La2Rh3AgGe4 (P-4m2) was studied in r²SCAN, where its (ρλ)_max (worst transport axis) equals 29.6 ×10⁻¹⁶ Ω m².
Within HSE06+BSE, BaMnS2O8 (R-3) is found to have a binding energy of the first direct exciton of 1.394 eV and a n_BSE(589 nm) of 1.662.
vanadium diselenide (R3m, No. 160) was studied in r2SCAN+rVV10, where its maximum sphere-projected spin moment equals 1.05 μ_B.
Within r2SCAN+rVV10, Rb2SnBi (Pbcm, No. 57) is found to have a (ρλ)_max (worst transport axis) of 522 ×10⁻¹⁶ Ω m².